r2SCAN predicts that rhombohedral Eu₃Zn₂Sb₃O₁₄ (space group R3̄m, rhombohedral) has an electron mass (in the ab plane) of 10 m_e and an electron mass (along c) of 5.8 m_e.